DFT results

Compound & Symmetry & Method & Result \\
\hline
Ca$_{2}$Pd$_{2}$Zn$_{3}$ & C2/m & r2SCAN meta-GGA & bare conduction-electron plasma energy E$_{p}$ 4.99 eV; lowest unscreened intraband plasma energy over electric-field directions 4.15 eV; first (lowest) plasmon energy 7.40 eV; Q$_{LSP}$ (−ε′/ε″) at 633 nm 1.5; total solar absorptance of an opaque surface 30 %; visible light transmittance of a 10 nm film 47 % \\
CrFe2Ni & Cmm2 & r2SCAN meta-GGA & bare conduction-electron plasma energy E$_{p}$ 4.78 eV; lowest unscreened intraband plasma energy over electric-field directions 3.85 eV; first (lowest) plasmon energy 12.42 eV; Q$_{LSP}$ (−ε′/ε″) at 633 nm 0.16; total solar absorptance of an opaque surface 35 %; visible light transmittance of a 10 nm film 15 % \\
AcPtAl2Ge & I4mm & r2SCAN meta-GGA & bare conduction-electron plasma energy E$_{p}$ 3.85 eV; lowest unscreened intraband plasma energy over electric-field directions 3.42 eV; first (lowest) plasmon energy 14.21 eV; total solar absorptance of an opaque surface 45 %; visible light transmittance of a 10 nm film 21 %; width of the hyperbolic frequency range 0.00 eV \\
Ca$_{4}$Mg$_{3}$In & R-3m & r2SCAN meta-GGA & bare conduction-electron plasma energy E$_{p}$ 4.76 eV; lowest unscreened intraband plasma energy over electric-field directions 4.70 eV; first (lowest) plasmon energy 10.00 eV; Q$_{LSP}$ (−ε′/ε″) at 633 nm 0.52; total solar absorptance of an opaque surface 34 %; visible light transmittance of a 10 nm film 34 % \\